Simulation summary

We ran r²SCAN+U on Li$_2$CrVO$_4$ (P2/m) and found that its conduction-band density-of-states effective mass is 2.1 m₀, its conduction-band effective DOS at 300 K is 7.7e+19 cm^-3, its energy distance to the next-lowest conduction band with the same spin orientation is 1.58 eV, its separation between the spin-up and spin-down conduction band minima is 0.95 eV, its valence-band hole effective mass is 3.0 m₀ and its effective hole mass for density of states calculations is 2.3 m₀. We ran HSE06 + SOC on CaIn2P2 (R-3m) and found that its undoped Seebeck coefficient α at 600 K (scattering rate ∝ DOS) is 424 μV K⁻¹ and its undoped Seebeck coefficient α at 900 K (scattering rate ∝ DOS) is 386 μV K⁻¹. We ran r²SCAN+rVV10 on Cs2TlBi2 (C2/c) and found that its cell volume per atom is 44.8 Å³ per atom. When HfTiNbIn (P4mm) is calculated with MACE-MPA-0 (machine-learned potential), the Hill-averaged shear modulus G$_H$ is 42.35 GPa, the polycrystalline Young's modulus (Hill) is 112.4 GPa, the single-crystal elastic constant C11 is 133.7 GPa, the single-crystal elastic constant C12 is 92.80 GPa, the single-crystal elastic constant C13 is 87.51 GPa and the single-crystal elastic constant C33 is 180.9 GPa. We ran r2SCAN on Pd$_8$AlSe$_2$ (C2/m) and found that its d$_{NN}$(Pd–Se) is 2.46 Å and its d$_{NN}$(Pd–Al) is 2.53 Å. We ran PBEsol on CaCuCN (P4/nmm) and found that its cell volume per atom is 11.3 Å³ per atom. When Ni3Zn3Ga (R-3m) is calculated with vdW-DF-C09 (remark: doubtful), the electronic DOS in a window of about ±0.2 eV centered on the Fermi energy is 0.332 states/eV per atom. When PtP$_2$S$_6$ (R3) (at T = 600 K) is calculated with r²SCAN+rVV10, the a-axis lattice thermal conductivity is 7.1 W m⁻¹ K⁻¹, the lattice thermal conductivity along the b axis is 7.1 W m⁻¹ K⁻¹ and the lattice thermal conductivity along [001] is 1.1 W m⁻¹ K⁻¹.